We ran r²SCAN on 1201-type CoSr2TlO5 and found that its volume of the unit cell (Z = 1) is 121.4 Å³.
We ran PBEsol on rock salt CaSe and found that its volume of the unit cell is 202.9 Å³ and its number of formula units Z is 4.
We ran PBEsol on Ga2InSc2N5 in Immm, No. 71 and found that its volume of the unit cell is 217.6 Å³, its number of formula units Z is 2 and its volume per atom is 10.88 Å³.
We ran r²SCAN+U on Ga2CoF9 in C2/m, No. 12 and found that its volume of the unit cell is 323.0 Å³ and its number of formula units Z is 2.
We ran r²SCAN+rVV10 on Bi6Ga2Sr5 in Pbam, No. 55 and found that its volume of the unit cell is 892.6 Å³ and its number of atoms in the cell is 26.
When CaNbNO2 in I4cm is calculated with vdW-DF3-opt1, the volume of the unit cell (20 atoms) is 244.4 Å³.
We ran r²SCAN on NbO-type WN and found that its volume of the unit cell (6 atoms) is 68.94 Å³.
We ran PBEsol on VIr2NbO8 in Cmm2 and found that its volume of the unit cell is 255.7 Å³ and its number of formula units Z is 2.
We ran r²SCAN+rVV10 on HfCdBr6 in P-31c, No. 163 and found that its volume of the unit cell (16 atoms) is 492.3 Å³.
When GaSrH5 in P21, No. 4 is calculated with PBEsol, the volume of the unit cell is 160.9 Å³ and the number of formula units Z is 2.
When Zn5Mg2Se2Te5 in R3m, No. 160 is calculated with r²SCAN, the volume of the unit cell (hexagonal axes) is 1180 Å³ and the number of atoms in the cell is 42.
When CaMg2 in P63/mmc is calculated with PBEsol, the volume of the unit cell is 331.4 Å³ and the number of atoms in the cell is 12.
When ZrHf in P-6m2, No. 187 is calculated with r²SCAN, the volume of the unit cell is 45.72 Å³, the number of formula units Z is 1 and the volume per atom is 22.86 Å³.
We ran PBEsol on BaSrZr2O6 in Amm2 and found that its volume of the unit cell is 287.8 Å³ and its number of formula units Z is 2.
We ran r²SCAN on La2Cd9Bi9 in Cm and found that its volume of the unit cell (40 atoms) is 1351 Å³.
We ran r²SCAN+U on MnPdIrO6 in P-31c and found that its volume of the unit cell (18 atoms) is 195.3 Å³.